Simulation summary

Formula	Space group	Method	Result
monoclinic AlGa3N3As	Pm	r2SCAN	unit-cell volume (Z = 1) 108.4 Å³
rhombohedral W2Ca6N6O	R-3	PET-OMat-S (machine-learned potential)	unit-cell volume (hexagonal axes) 761.2 Å³; number of formula units Z 3
cubic strontium tin oxide	-	MACE-MPA-0 (machine-learned potential)	unit-cell volume 69.38 Å³; number of formula units Z 1
WC-type tantalum monocarbide	-	SevenNet-0 (machine-learned potential)	unit-cell volume (2 atoms) 23.29 Å³
monoclinic Cd3S2Se	Cm	Stillinger-Weber (force field)	unit-cell volume 618.2 Å³; number of atoms in the cell 24
tetragonal ZnCo2Ti	I4/mmm	r2SCAN	unit-cell volume (8 atoms) 97.60 Å³
scheelite lanthanum orthoniobate	-	PBE	unit-cell volume 345.6 Å³; number of atoms in the cell 24; volume per atom 14.40 Å³
monoclinic Pb6SSe5	C2/m	SCAN+rVV10	unit-cell volume 682.1 Å³; number of atoms in the cell 24; volume per atom 28.42 Å³
NaLiNi3Ga5	P4/nmm	r2SCAN+rVV10	unit-cell volume 274.4 Å³; number of formula units Z 2
trigonal HgSb2	P-3m1	r2SCAN	unit-cell volume 89.31 Å³; number of atoms in the cell 3; volume per atom 29.77 Å³
Ti6Ga2BC	C2/m	PBEsol	unit-cell volume (Z = 2) 281.9 Å³; volume per atom 14.10 Å³
cubic zirconium(IV) sulfide	Fm-3m	r2SCAN	unit-cell volume 244.7 Å³; number of formula units Z 4; volume per atom 20.39 Å³
B1 barium monoselenide	-	r2SCAN	unit-cell volume (Z = 4) 293.6 Å³
orthorhombic V4CdMg3F16	Imm2	r2SCAN+U	unit-cell volume 587.0 Å³; number of formula units Z 2; volume per atom 12.23 Å³
BaMg2	P63/mmc	r2SCAN	unit-cell volume 405.6 Å³; number of atoms in the cell 12
trigonal NbTaMgRa3O9	P3m1	r2SCAN	unit-cell volume 214.7 Å³; number of atoms in the cell 15
orthorhombic iron(IV) chloride	Cmmm	LDA	unit-cell volume (Z = 2) 184.9 Å³
rhombohedral SnIn2Cu2Sb	R3m	HSE06	unit-cell volume (hexagonal axes, 18 atoms) 397.4 Å³; volume per atom 22.08 Å³
cubic Rb3SbTe4	I-43m	r2SCAN	unit-cell volume (Z = 2) 695.3 Å³; volume per atom 43.45 Å³
rhombohedral AgAu4	R-3m	PBE	unit-cell volume (hexagonal axes, Z = 3) 268.2 Å³; volume per atom 17.88 Å³
tetragonal Mo2W2TiTa	I4/mmm	EAM (force field)	unit-cell volume (Z = 4) 393.9 Å³
orthorhombic Zn4CaSe4Te	Imm2	r2SCAN	unit-cell volume 521.6 Å³; number of formula units Z 2; volume per atom 26.08 Å³
trigonal Mn2BaN2	P-3m1	r2SCAN	unit-cell volume (5 atoms) 73.80 Å³
LiHgVO4	Imma	r2SCAN	unit-cell volume 372.7 Å³; number of formula units Z 4